First-principles data

compound  symmetry  theory  result
TiIn₃ intermetallic  I4/mmm, tetragonal  optB88-vdW  unit cell volume 174.3 Å³; number of atoms in the cell 8
C₄H₄N₈  P2₁/c, monoclinic  DFT (r2SCAN)  volume of the conventional unit cell (Z = 2) 336.0 Å³